[r²SCAN+D3(BJ)-ATM] PdPtHfZn [No. 216]: cell volume V (Z = 4) = 256.0 Å³
[PBEsol] Mn4FeGa [C2/m]: volume of the unit cell = 135.5 Å³, number of formula units Z = 2
[vdW-DF-cx] Bi2Ge2S5 [No. 164]: unit cell volume = 205.8 Å³, number of atoms in the cell = 9
[PBE] InV3N4 [No. 221] (remark: not the ground state): unit cell volume = 80.70 Å³, number of atoms in the cell = 8
[PBEsol] HgSnPb2Te4 [No. 65]: volume of the unit cell = 500.8 Å³, number of atoms in the cell = 16
[MACE-MPA-0 (machine-learned potential)] K2SrC2O6 [R-3m]: cell volume (hexagonal axes) = 517.3 Å³, number of atoms in the cell = 33, volume per atom = 15.68 Å³
[r²SCAN+rVV10] Sc3SbTe3 [No. 214]: conventional cell volume (Z = 8) = 1597 Å³
[PBEsol] Ti2ZrMoC4 [C2/m]: cell volume (Z = 2) = 169.5 Å³, volume per atom = 10.59 Å³
[PBE+U] barium monoferrite [No. 40]: cell volume = 465.9 Å³, number of atoms in the cell = 28
[PBEsol] Rh6CoPt2 [C2/m]: unit cell volume = 244.2 Å³, number of atoms in the cell = 18
[r2SCAN] Sn2Cu3PdCo2 [No. 69] (remark: doubtful): conventional cell volume (64 atoms) = 902.5 Å³
[PBEsol] Sc4BSb2 [I4/mmm]: unit-cell volume (14 atoms) = 297.6 Å³
[r2SCAN] rock-salt sodium bromide [No. 225]: volume of the conventional unit cell = 208.7 Å³, number of atoms in the cell = 8
[MACE-MPA-0 (machine-learned potential)] CuMo [No. 123]: unit cell volume (Z = 1) = 27.80 Å³, volume per atom = 13.90 Å³
[PBEsol] Mg2HgS3 [No. 156]: conventional cell volume (Z = 1) = 140.9 Å³
[MACE-MPA-0 (machine-learned potential)] Mo2WN3 [No. 194]: unit cell volume (12 atoms) = 119.5 Å³, volume per atom = 9.957 Å³